{"compound": "Fe2NiRh", "space_group": "Cmmm", "method": "r2SCAN+SOC", "magnetocrystalline anisotropy energy per unit volume [MJ/m³]": 0.059, "anisotropy energy E_ani [meV per magnetic atom]": 0.0062, "spin magnetization [T]": 1.84}
{"compound": "FeK2C4O4", "space_group": "Fddd", "method": "r2SCAN meta-GGA", "principal EFG component Vzz at the C site [×10²¹ V/m²]": -5.62, "ηQ(C)": 0.12, "principal EFG component Vzz at the O site [×10²¹ V/m²]": 2.70, "ηQ(O)": 0.31, "abs(CQ) for O [MHz]": 1.67, "max. NQR freq. (O) [MHz]": 0.493}
{"compound": "BaZrP2O8", "space_group": "P-3m1", "method": "r2SCAN+D3(BJ)-ATM", "enthalpy of formation [eV/atom]": -3.1}
{"compound": "HfP2S6", "space_group": "R3", "method": "r2SCAN+rVV10", "enthalpy of formation [eV/atom]": -0.8}
{"compound": "Fm-3m Al (100) on an I-42d MgGeP2 (110) substrate", "method": "r2SCAN+rVV10 with HSE06 band edges", "remark": "this method failed a lab check: a barrier's change between two metals on one substrate", "electron injection barrier [eV]": 0.727, "hole injection barrier [eV]": 1.36}
{"compound": "GeF2", "space_group": "P4/nmm", "method": "HSE06 hybrid DFT", "computed direct band gap [eV]": 4.951}
{"compound": "Mg2Sc6ON", "space_group": "Fm-3m", "method": "r2SCAN meta-GGA", "scandium 3d density of states at the Fermi energy per eV per scandium atom": 0.62, "oxygen 2p density of states at the Fermi energy per eV per oxygen atom": 0.010, "nitrogen 2p density of states at the Fermi energy per eV per nitrogen atom": 0.012}
{"compound": "AlAuPt2", "space_group": "P4/mmm", "method": "r2SCAN meta-GGA", "platinum 5d density of states at the Fermi energy per eV per platinum atom": 0.18, "gold 5d density of states at the Fermi energy per eV per gold atom": 0.11, "aluminum 3p density of states at the Fermi energy per eV per aluminum atom": 0.20}
{"compound": "V2ZrSnSe8", "space_group": "P2/m", "system": "at 1 GPa", "method": "OFR2", "net spin moment [Bohr magnetons per atom]": 0.2}
{"compound": "Ca2PdZn16", "space_group": "R3m", "method": "r2SCAN meta-GGA", "principal EFG component Vzz at the Pd site [×10²¹ V/m²]": 2.82, "ηQ(Pd)": 0.00, "abs(CQ) for Pd [MHz]": 45.1, "max. NQR freq. (Pd) [MHz]": 13.5}
{"compound": "2H-MoSeS", "space_group": "P63mc", "method": "r2SCAN+SOC", "remark": "The undoped crystal's own electrons and holes change the coefficient by 10 μV/K or more up to 10¹⁸ per cm³ at 900 K, and the second set's often at heavier doping and lower temperature too. Those values hang on the gap, and on giving electrons and holes the same relaxation time. r2SCAN usually makes a gap too narrow. HSE06 gives these bands a gap of 1.35 eV", "S_undoped(600 K) [μV K⁻¹]": -137, "S_undoped(900 K) [μV K⁻¹]": -79}
{"compound": "NiCoSb", "space_group": "P4/nmm", "method": "r2SCAN meta-GGA", "number of 3d electrons per nickel atom in filled states": 8.9, "centre of gravity of the occupied Ni 3d states with respect to the Fermi energy [eV]": -2.03, "number of 3d electrons per cobalt atom in filled states": 7.8, "centre of gravity of the occupied Co 3d states with respect to the Fermi energy [eV]": -2.34, "number of 5s electrons per antimony atom in filled states": 1.7, "centre of gravity of the occupied Sb 5s states with respect to the Fermi energy [eV]": -10.04}